{"formula": "Ba2P", "sg": "I41/amd", "xc": "PBEsol", "lowest Γ-point phonon frequency excluding acoustic modes (imaginary reported as negative) [cm-1]": 41.96}
{"formula": "SrRh2Ga9", "sg": "P6/mmm", "xc": "r2SCAN", "unscreened Drude ħω_p [eV]": 3.31, "unscreened plasma energy (minimum over polarisation directions) [eV]": 3.06, "lowest plasmon energy [eV]": 14.32, "−ε′/ε″ (633 nm)": 0.10, "solar absorptance at zero transmittance [%]": 40, "VLT (10 nm film) [%]": 13}
{"formula": "BaAu2Al3", "sg": "C2/m", "xc": "r2SCAN", "mean Ba Bader volume [Å3]": 27.0, "mean Au Bader volume [Å3]": 35.5, "mean Al Bader volume [Å3]": 12.2}
{"formula": "La2Ag3", "sg": "Cmcm", "xc": "r2SCAN", "⟨q_Bader⟩(La) [e]": 1.32, "⟨q_Bader⟩(Ag) [e]": -0.88}
{"formula": "GaNi4Sc", "sg": "F-43m", "case": "Mn substituting for Ni, substituted fraction x = 1/16", "xc": "vdW-DF-cx", "near-Fermi-level density of states (DOS, window half-width ≈ 0.4 eV) [states/eV per atom]": 0.757, "electron spin polarization in an energy window around E_F [%]": -1.78, "net spin magnetization integrated over the cell [μ_B]": 3.298, "highest spin moment of any atom [μ_B]": 2.691}
{"formula": "Sc5Ge3", "sg": "P63/mcm", "case": "dilute Ir impurity", "xc": "r2SCAN", "remark": "it replaces Ge; with a chemical potential of -2.45 eV for the replaced atom", "solution energy relative to the elemental solute [eV]": -2.00}
{"formula": "AgCN", "sg": "P6mm", "xc": "sX-LDA", "lowest Γ-point phonon frequency excluding acoustic modes (imaginary reported as negative) [cm-1]": 144.1}
{"formula": "Cr2HoSi2", "sg": "I4/mmm", "xc": "r2SCAN", "remark": "metallic, and in good metals electrons carry most of the heat", "bulk modulus divided by modulus of rigidity": 1.47, "v_l [km/s]": 5.53, "transverse speed of sound [km/s]": 3.30, "Debye sound velocity v_D [km/s]": 3.66, "Debye temperature T_D [K]": 426, "minimum lattice contribution to the thermal conductivity [W m⁻¹ K⁻¹]": 1.0}
{"formula": "Ga2AgPd8", "sg": "C2/m", "xc": "r2SCAN", "(ρλ)_max (worst transport axis) [×10⁻¹⁶ Ω m²]": 15.9}
{"formula": "AlWRu2", "sg": "Fm-3m", "xc": "r2SCAN", "volume-normalised absorption cross-section of a small spherical particle in water over 400–700 nm [μm²/μm³]": 4.6, "volume-normalised absorption cross-section of a small spherical particle in water over 700–1350 nm [μm²/μm³]": 4.2}
{"formula": "orthorhombic triiron boride", "sg": "Pnma", "xc": "r2SCAN", "average phonon frequency of the Fe atoms [cm-1]": 230, "average phonon frequency of the B atoms [cm-1]": 507}
{"formula": "Au3Mg5", "sg": "Cmmm", "xc": "PET-MAD-S 1.6 (machine-learned potential)", "incompressibility [GPa]": 66}
{"formula": "hafnium diantimonide", "sg": "P4/nmm", "case": "[110]–[001] shear strain: +2.25%", "xc": "PET-OMAD-S (machine-learned potential)", "lowest Γ-point phonon frequency excluding acoustic modes (imaginary reported as negative) [cm-1]": 67.97}
{"formula": "Ru4Al3ScSr8O24", "sg": "Pm-3m", "xc": "r2SCAN", "net magnetization after relaxing the spin orientations [T]": 0.01, "resultant moment per magnetic site with spin orientations relaxed [μ_B]": 0.07}
{"formula": "SiGe", "sg": "P63mc", "xc": "HSE06", "mean atomic volume [Å3/atom]": 21.3}
{"formula": "C2H6BiN9OS", "sg": "P-1", "xc": "r2SCAN+rVV10", "distance to the convex hull [meV per atom]": 437, "atomisation energy per atom [eV/atom]": 3.95, "density ρ [g/cm^3]": 3.03, "formation energy with SOC [eV/atom]": 0.124}